Simulation summary

BaCo₂(P₂O₇)₂ [P1̄], neutral vacancy on the oxygen sublattice, 2i, frac. coords. 0.44 0.02 0.22, μ_O at the O-rich limit | r2SCAN+U | defect formation energy: 1.5 eV
Mg2ZnTe3 [Cc] | DFT (r2SCAN) | minimum swap energy ΔE_swap over pairs of unlike atoms: 0.01 eV
Zr₃SbO₈ [P1] | DFT (r2SCAN) | ΔHf: -3.1 eV/atom
Cs(NH₃)₂Cl [C2/c] | r2SCAN+rVV10 shifted to the HSE06 gap | photon energy at which the direct absorption coefficient reaches 1 μm⁻¹: 6.00 eV | calculated excess of the optical onset over the energy gap: 0.09 eV | photon energy at which the direct absorption coefficient reaches 10 μm⁻¹: 6.93 eV | α at 589 nm (direct transitions only): 0.00 per μm | theoretical maximum power conversion efficiency of a 0.5 μm thick solar cell from direct absorption: 0.0 %
C₂₀H₁₂ClO₂PS [P1̄] | r2SCAN+rVV10 | mean Bader atomic volume of carbon: 10.6 Å³ | mean Bader atomic volume of hydrogen: 6.8 Å³ | mean Bader atomic volume of phosphorus: 16.1 Å³ | mean Bader atomic volume of oxygen: 14.4 Å³ | mean Bader atomic volume of sulfur: 21.5 Å³ | mean Bader atomic volume of chlorine: 31.2 Å³
GaAlF6 [R-3], S on F's site, in the growth that favours it most | r2SCAN with HSE06 band edges (remark: further charges may be stable) | defect formation energy ΔHD,q (q = +3, EF = EV): -6.26 eV | defect formation energy ΔHD,q (q = +2, EF = EV): -3.09 eV | defect formation energy ΔHD,q (q = +1, EF = EV): -0.66 eV | defect formation energy ΔHD,q (q = 0, EF = EV): 3.08 eV | defect formation energy ΔHD,q (q = -1, EF = EV): 9.12 eV
Ti4CAs2N [P-3m1] | DFT (r2SCAN) | V/N: 13 A^3/atom
Ba2Pd3Ga4Sn [P-4m2] | DFT (r2SCAN) | average Ba Bader charge: 1.24 e | average Pd Bader charge: -0.86 e | average Ga Bader charge: 0.07 e | average Sn Bader charge: -0.19 e